| formula | space group | method | cell volume (Z = 1) [Å³] |
|---|---|---|---|
| Al<sub>4</sub>Ga<sub>3</sub>ZnLa<sub>2</sub> | P-4m2 | vdW-DF-C09 | 200.6 |